First-principles data

Within r2SCAN+rVV10, glassy Si₂₇Zr₆.₃O₆₆.₇ (remark: a learned potential made the glass) is found to have a harmonic heat capacity at 100 K of 0.244 J/g·K, a harmonic heat capacity at 150 K of 0.373 J/g·K, a harmonic heat capacity at 200 K of 0.481 J/g·K, a harmonic heat capacity at 250 K of 0.570 J/g·K, a harmonic heat capacity at 300 K of 0.644 J/g·K and a harmonic heat capacity at 400 K of 0.756 J/g·K.
cubic Ag₃Bi₄O₁₂ in Im3̄, #204 was studied in DFT (r2SCAN), where its modulus of rigidity equals 50.7 GPa, its tensile modulus equals 135 GPa, its Poisson's ratio ν equals 0.33, its D_calc equals 8.08 g/cm3, its K equals 130 GPa and its universal anisotropy index (5G_V/G_R + K_V/K_R − 6) equals 0.22.
Within DFT (r2SCAN), cubic Ni₆CdSb in Fm3̄m, #225 is found to have a magnetization M of 0.17 μB/atom.
Within r2SCAN+rVV10, the Al (100)/monolayer Sb₂Te₃ junction is found to have a rigid work of separation of 0.538 J/m², an equilibrium interlayer distance d_eq of 2.74 angstrom, a contact work function of 4.40 eV and a vacuum level change (sheet-covered minus bare surface) of -0.0277 eV.
Within DFT-PBEsol, CrB-type VB in Cmcm, #63 (+2.4% biaxial strain in the (100) plane) is found to have a softest optical mode frequency at q = 0 (negative if unstable) of 277.9 cm-1.
tetragonal Zr₅IrCu₄ in P4/mmm, #123 was studied in DFT (r2SCAN) (remark: metallic, and in good metals electrons carry most of the heat), where its B/G ratio equals 3.64, its longitudinal sound velocity equals 4.67 km/s, its S-wave velocity V_S equals 2.09 km/s, its Debye-averaged speed of sound equals 2.36 km/s, its Debye characteristic temperature equals 271 K and its minimum lattice thermal conductivity equals 0.73 W/(m K).
Co2Ni4Pd3 in C2/m was studied in DFT (r2SCAN), where its stiffness matrix element C11 equals 256 GPa, its stiffness matrix element C12 equals 174 GPa, its stiffness matrix element C13 equals 152 GPa, its stiffness matrix element C22 equals 235 GPa, its stiffness matrix element C23 equals 195 GPa and its stiffness matrix element C33 equals 259 GPa.
orthorhombic BeZnS₂ in Pmn2₁, #31 was studied in DFT (r2SCAN), where its softest optical mode frequency at q = 0 (negative if unstable) equals 89.42 cm-1.
hexagonal TmRhSn in P6̄2m, #189 was studied in DFT (r2SCAN), where its absorption cross section per particle volume (C_abs/V) for a small sphere immersed in water, 400 to 700 nm equals 12 μm²/μm³ and its absorption cross section per particle volume (C_abs/V) for a small sphere immersed in water, 700 to 1350 nm equals 6.2 μm²/μm³.
monoclinic K₃CuMg₂Cl₉ in C2/m, #12 was studied in r2SCAN shifted to the HSE06 gap, where its refractive index at 589 nm at 41° to the c axis equals 1.74, its refractive index for 589 nm light polarised parallel to the b-axis equals 1.74 and its refractive index at 589 nm for light polarized at 43° to a equals 1.81.
Within r2SCAN with HSE06 band edges, a Sc(Sr) center in monoclinic SrSc₂F₈ in C2/m, #12 (remark: further charges may be stable) is found to have a (+/0) defect level above the top of the valence band of 6.73 eV and a (+/0) defect level below the bottom of the conduction band of 1.37 eV.
Within hybrid DFT (HSE06), orthorhombic Be₄H₇F in Pmn2₁, #31 is found to have a calculated minimum direct band gap of 7.26 eV and a calculated E_g (with SOC) of 7.16 eV.